First-principles data

formula & symmetry & functional & result \\
\hline
MgHg2In6P5S4 & I-4m2 & r2SCAN+rVV10, with independent particles & k (film, λ = 193 nm) 2.08; optical constant n of the film at a wavelength of 193 nm 1.72; absorber thickness for OD = 3 at λ = 193 nm 52 nm \\
strontium lutetium tantalum nitride Sr2LuTaN4 & P2/c, monoclinic & r2SCAN with the gap of HSE06, with independent particles & k (film, λ = 193 nm) 1.14; optical constant n of the film at a wavelength of 193 nm 2.33 \\